Simulation summary

1. trigonal barium calcium tantalate [P-3m1]: hybrid DFT (HSE06) computed min. direct gap 5.02 eV, computed SOC-corrected band gap 4.78 eV, computed spin-orbit-corrected direct band-gap energy 4.93 eV
2. monoclinic F8Li2NaPd [P2/m]: hybrid DFT (HSE06) computed min. direct gap 3.41 eV
3. tetragonal BaN4OSm2W [I4/mcm]: hybrid DFT (HSE06) (remark: 4f levels left out) computed min. direct gap 2.07 eV, computed SOC-corrected band gap 2.07 eV
4. CsAsS2 [C2/c]: hybrid DFT (HSE06) computed min. direct gap 2.74 eV, computed SOC-corrected band gap 2.72 eV
5. orthorhombic Ag2CuI3 [Cmc2_1]: r2SCAN+rVV10 computed min. direct gap 1.50 eV, computed SOC-corrected band gap 1.35 eV
6. cubic Fr2RbSb [F-43m]: hybrid DFT (HSE06) computed min. direct gap 1.19 eV
7. orthorhombic Ba2N8Si5 [Pmn2_1]: hybrid DFT (HSE06) computed min. direct gap 4.13 eV, computed SOC-corrected band gap 4.14 eV [experiment: optical gap 4.0 eV (approximate, reflection spectra), optical gap 3.98 eV (approximate)]
8. orthorhombic BeCl4Li2 [Pnma]: DFT (r2SCAN) computed min. direct gap 7.21 eV